At the r2SCAN level, SrPd2Sb [No. 166] shows a volume of 23.8 Å³/atom.

At the r2SCAN with HSE06 band edges level, F vacancy in La3NbO4Se2F2 [Pnma] (site 4c at 0.06 0.25 0.83) (remark: further charges may be stable; By its imaginary polar vibration the perfect crystal would distort at 0 K, and these numbers are for the undistorted form) shows a unpaired electrons (charge +1) of 0.00 and a unpaired electrons (charge 0) of 1.